tetragonal HgCd4Ga2Se8 (I-4m2, no. 119) by r2SCAN+rVV10 → ρ_calc 5.82 g cm⁻³, E_compound − E_competing phases 26 meV atom⁻¹, cohesive energy per atom 2.88 eV atom⁻¹
orthorhombic InN (Pbam, no. 55) by r2SCAN → ρ_calc 6.73 g cm⁻³, E_compound − E_competing phases 30 meV atom⁻¹, cohesive energy per atom 3.66 eV atom⁻¹; vs measured: InN (P63mc): cohesive energy = 3.86 eV per atom (heats of formation); InN (hexagonal, P63mc): density = 6.88 g/cm³ (298 K)
a-La0.43Al0.22Hf0.18Zr0.17O0.74N0.63 by r2SCAN+rVV10 (remark: a learned potential made the glass) → density d 6.19 g cm⁻³
a-Si23As11Te8Se58 (at.%) by r2SCAN+rVV10 (remark: a learned potential made the glass) → density d 3.67 g cm⁻³
cubic Ac2Ti2O7 (Fd-3m, no. 227) by r2SCAN+U → ρ_calc 7.30 g cm⁻³, E_compound − E_competing phases 135 meV atom⁻¹
monoclinic Ga2Si2O7 (C2/m, no. 12), spin-unpolarized by r2SCAN+U+rVV10 → ρ_calc 4.50 g cm⁻³
tetragonal Li4CoH6 (P4/mnc, no. 128) by r2SCAN → ρ_calc 1.69 g cm⁻³
amorphous Si44Ge19Te37 by r2SCAN+rVV10 (remark: a learned potential made the glass) → volumetric mass density 4.236 g cm⁻³, elastic modulus 39.446 GPa, mean coordination number 3.250, average distance between bonded atoms 2.491 Å, ΔE_f 0.104 eV atom⁻¹
Sr24CrHf3O32 (P4/mmm) by r2SCAN → ρ_calc 5.17 g cm⁻³, E_compound − E_competing phases 45 meV atom⁻¹, cohesive energy per atom 5.69 eV atom⁻¹
alpha-Sr2CrO4 (I4/mmm, no. 139) by r2SCAN+U → ρ_calc 5.29 g cm⁻³
NiV11O18 (P1) by HSE06 → ρ_calc 5.01 g cm⁻³, E_compound − E_competing phases 19 meV atom⁻¹
orthorhombic HfZr2N (Cmc2_1, no. 36) by r2SCAN → ρ_calc 8.69 g cm⁻³, E_compound − E_competing phases 16 meV atom⁻¹, cohesive energy per atom 6.66 eV atom⁻¹, Fermi-level density of states 0.61 per eV per atom
orthorhombic ScNiGa3 (Pnma, no. 62) by r2SCAN → ρ_calc 6.55 g cm⁻³, E_compound − E_competing phases 33 meV atom⁻¹, cohesive energy per atom 3.99 eV atom⁻¹, Fermi-level density of states 0.39 per eV per atom
tetragonal CuIn3P2Te2 (P-4m2, no. 115) by r2SCAN+rVV10 → ρ_calc 5.46 g cm⁻³, E_compound − E_competing phases 12 meV atom⁻¹, cohesive energy per atom 3.34 eV atom⁻¹
PtAu2O5 (Cmmm) by r2SCAN → ρ_calc 9.98 g cm⁻³, E_compound − E_competing phases 82 meV atom⁻¹, cohesive energy per atom 3.58 eV atom⁻¹
Os2GeSi2 (Pbcn) by PBEsol → ρ_calc 11.81 g cm⁻³, E_compound − E_competing phases 30 meV atom⁻¹